Computed values

The (11-20) surface of CaLaPd4Ge2 [P-6m2] (4.3 Å film) was studied in PBEsol, where its E_vac − E_F equals 3.5 eV.
A (210) slab of Zn2YPr2Ca [P21/m] was studied in r2SCAN, where its E_vac − E_F equals 3.2 eV.
A (130) slab of Sn2SbAs3 [Imm2] was studied in r2SCAN+rVV10, where its E_vac − E_F equals 4.4 eV.
Within r2SCAN, a (001) slab of SnMnSb [Fmmm] (top layer 2 Sn, then Sb) is found to have an E_vac − E_F of 4.2 eV.
A (010) slab of Rh4La5 [Pnma] (top layer Rh, then La) was studied in r2SCAN, where its E_vac − E_F equals 3.3 eV.
A (10-10) slab of CrB2 [P63/mmc] was studied in r2SCAN, where its E_vac − E_F equals 5.1 eV. Experiment gives CrB2 (P6/mmm) a work function of 3.18 eV.
Within r2SCAN, a (21-34) slab of RuSr3O6 [R-3] (top layer Sr, then SrO6, Sr and 2 Ru) is found to have an E_vac − E_F of 4.2 eV.
Within LDA, a (0001) film of Al (about 14 Å thick, with Ag for the outermost Al) is found to have an E_vac − E_F of 4.9 eV.
A (102) slab of PdCoFe6 [P4/mmm] was studied in r2SCAN, where its E_vac − E_F equals 4.2 eV.
Within r2SCAN, a (001) slab of Mn3P [I-4] is found to have an E_vac − E_F of 4.3 eV.